Calculated properties

tetragonal zirconium nickel phosphide Zr4NiP (P4/mcc, tetragonal)
functional: r²SCAN
plasma frequency ω_p: 2.7 eV
rms electron speed at E_F: 0.26 ×10⁶ m/s
Allen–Dynes logarithmically averaged phonon energy: 16 meV
ħω̄_2: 19 meV
product λ⟨ω²⟩ of electron-phonon coupling strength and mean-square phonon energy: 200 meV²
phonon energy ħω where cumulative λ(ω) reaches λ/2: 18 meV

rhombohedral Ni2GeTe5 (R-3m, rhombohedral)
functional: r2SCAN+rVV10
density: 7.22 g/cm^3
energy relative to competing phases: 12 meV per atom
cohesive energy per atom: 3.49 eV/atom
electronic density of states at the Fermi level N(E_F): 0.48 per eV per atom

orthorhombic BaGeSe3 (Cmce, orthorhombic)
functional: r2SCAN+rVV10
EFG tensor eigenvalue V_zz for Ba: 3.63 ×10²¹ V/m²
asymmetry parameter of the electric field gradient at Ba: 0.96
unsigned quadrupole coupling constant (QCC) of Ba: 20.7 MHz
highest nuclear quadrupole resonance frequency of barium: 11.9 MHz
EFG tensor eigenvalue V_zz for Ge: -6.84 ×10²¹ V/m²
asymmetry parameter of the electric field gradient at Ge: 0.28

tetragonal ordered ZnSn0.5Ge0.5As2 (I-4, tetragonal)
functional: PET-OMat-S (machine-learned potential)
formation energy per atom: -0.17 eV/atom

rhombohedral intermetallic Sc2Co2Ni15 (R-3m, rhombohedral)
functional: r²SCAN
B_0: 187 GPa

Bi2NbO5F (Pca21)
functional: r²SCAN
distance to the convex hull: 0.0 meV per atom
cohesive energy per atom: 5.08 eV/atom
density: 8.26 g/cm^3
heat of formation with spin-orbit effects included: -2.078 eV/atom

rhombohedral BaGa2As2O7 (R32, rhombohedral)
functional: r²SCAN
distance to the convex hull: 0.0 meV per atom
cohesive energy per atom: 4.80 eV/atom
density: 4.31 g/cm^3

tetragonal praseodymium tungsten carbide Pr2WC2(001) surface (P4_2/mnm, tetragonal)
functional: r²SCAN
meta-GGA (r2SCAN) adsorption energy for *H: -0.90 eV

tetragonal gallium selenide Ga2Se3 (I4_1md, tetragonal)
functional: r2SCAN and r2SCAN+rVV10
largest linear electro-optic coefficient: 1.63 pm/V
maximum n³r: 20.2 pm/V
maximum electro-optic figure of merit n³r/ε (ε along the field): 2.78 pm/V

tetragonal barium indium aluminum telluride BaInAlTe4 (P4/nbm, tetragonal)
functional: r2SCAN+rVV10
distance to the convex hull: 3 meV per atom
cohesive energy per atom: 3.67 eV/atom
density: 5.05 g/cm^3
heat of formation with spin-orbit effects included: -0.999 eV/atom

monoclinic sodium protactinium niobium nitride Na3Pa2NbN6 (C2/m, monoclinic)
functional: r²SCAN
hole effective mass along the a axis: 0.91 m0
effective hole mass parallel to b: 1.3 m0
effective mass of holes along c*: 5.3 m0

rhombohedral lead cadmium tin sulfide Pb2CdSn2S5 (R-3m, rhombohedral), +0.75% biaxial strain in the (0001) plane
functional: r²SCAN
remark: without LO-TO splitting
ω_max(Γ): 240 cm^-1

tetragonal thulium magnesium germanide Tm2MgGe2(301) surface (P4/mbm, tetragonal)
functional: r²SCAN
WF: 3.71 eV

hexagonal intermetallic PuNiGa (P-62m, hexagonal)
functional: r²SCAN
Fermi-level DOS projected onto Pu 6d orbitals (per eV per Pu atom): 0.23
Fermi-level DOS projected onto Pu 5f orbitals (per eV per Pu atom): 1.71
Fermi-level DOS projected onto Ni 3d orbitals (per eV per Ni atom): 0.31
Fermi-level DOS projected onto Ga 4s orbitals (per eV per Ga atom): 0.018
Fermi-level DOS projected onto Ga 4p orbitals (per eV per Ga atom): 0.15

MnMoN2 (Pbcm)
functional: r²SCAN
remark: without LO-TO splitting
ω_max(Γ): 679 cm^-1

triclinic Pb2VO2F5 (P-1, triclinic)
functional: r²SCAN
stiffness matrix element C11: 70.6 GPa
stiffness matrix element C12: 40.5 GPa
stiffness matrix element C13: 55.9 GPa
stiffness matrix element C22: 95.6 GPa
stiffness matrix element C23: 36.9 GPa
stiffness matrix element C33: 89.7 GPa